Computed values

MACE-MPA-0 (machine-learned potential) predicts that Br1 Mg1 Ni1 P1 [#25] (remark: doubtful: it relaxed to a cell whose proportions differ from the given one's by over 8%) has a volume of the conventional unit cell of 90.61 Å³, a number of atoms in the cell of 4 and a volume per atom of 22.65 Å³.
r2SCAN+SOC predicts that Au1 Cu1 La2 [#225] has a volume of the conventional unit cell (16 atoms) of 410.2 Å³.
r²SCAN predicts that C3 Ta1 W2 Zr1 [#160] has a volume of the conventional unit cell (hexagonal axes, 21 atoms) of 258.2 Å³.
r²SCAN gives wurtzite MgO [P63mc] a volume of the conventional unit cell of 47.14 Å³, a number of formula units Z of 2 and a volume per atom of 11.79 Å³.